formula & symmetry & case & theory & theoretical bandgap [eV] & measured \\
\hline
Cd1 I2 & R3m, No. 160 & - & hybrid DFT (HSE06) & 3.23 & Cd1 I2 (phase not stated): band gap 3.1 eV (bulk) \\
MgAl$_2$O$_4$ spinel & Fd$\bar{3}$m, No. 227 & under biaxial strain of -3% in the (001) plane & PBE0@PBE & 8.03 & - \\